Simulation summary

formula & symmetry & case & method & remark & result & expt. \\
\hline
Ba3ZnON2 & P4/mmm, no. 123 & n-type carriers & r²SCAN+SOC & The undoped crystal's own electrons and holes change the coefficient by 10 μV/K or more up to 10¹⁸ per cm³ at 600 K and up to 10¹⁹ at 900 K, and the second set's often at heavier doping and lower temperature too. Those values hang on the gap, and on giving electrons and holes the same relaxation time. r2SCAN usually makes a gap too narrow. HSE06 gives these bands a gap of 1.21 eV & thermopower at 600 K for a doping level of 1e+18 cm⁻³ -524 μV K⁻¹; thermopower at 600 K for a doping level of 1e+19 cm⁻³ -396 μV K⁻¹; thermopower at 600 K for a doping level of 1e+20 cm⁻³ -208 μV K⁻¹; thermopower at 600 K for a doping level of 1e+21 cm⁻³ -73 μV K⁻¹ & - \\
barium lanthanum bismuth oxide Ba2LaBiO6 & C2/m, no. 12 & - & GW (G0W0@r²SCAN) & - & theoretical energy band gap 3.90 eV & optical gap = 1.77 eV (monoclinic double perovskite, powder, diffuse reflectance) \\